## Cl2CuFRb (No. 140)
r2SCAN+U results
E above hull: 34 meV atom⁻¹
D_calc: 3.65 g/cm3

## HfF4·3H2O (No. 14)
r2SCAN+rVV10 results
mean Bader effective charge QB of Hf: 2.91 e
mean Bader effective charge QB of O: -1.26 e
mean Bader effective charge QB of H: 0.65 e
mean Bader effective charge QB of F: -0.76 e

## ZnGa2O4 (Imma), (001) surface, ending in half a plane of Ga2O4 over Ga
DFT (r2SCAN) results
theoretical surface bandgap Eg: 1.78 eV

## LiClO4 (lithium perchlorate) (No. 62)
r2SCAN shifted to the HSE06 gap results
optical absorption edge at 1 μm⁻¹ (direct transitions only): 8.91 eV
theoretical energy difference ΔE (absorption onset minus band gap): 0.56 eV
optical absorption edge at 10 μm⁻¹ (direct transitions only): 9.36 eV
direct absorption coefficient at 589 nm: 0.00 per μm
ideal PCE at 0.5 μm absorber thickness (direct transitions only): 0.0 %